Computed values

compound	symmetry	system	functional	average volume per atom [Å³ per atom]
SrMg2UN4	Fmm2	-	r2SCAN	13.7
Ti6Co5Rh	Immm	-	r2SCAN	13.6
K2UAs2O9	Pmmn	-	r2SCAN	16.8
WMoO6	R3m	at 4 GPa	HSE06	13.6
ZrCo5NiGe6	Cmm2	+1% (010) biaxial strain	r2SCAN	13.3
ZnPd2Cu	Fm-3m	-0.8% biaxial strain in the (110) plane	r2SCAN	13.4
CuMnOSe	P4/nmm	-	r2SCAN+rVV10	17.0
Cu2CdGeSeTe3	Cm	-0.75% (001) biaxial strain	HSE06	27.3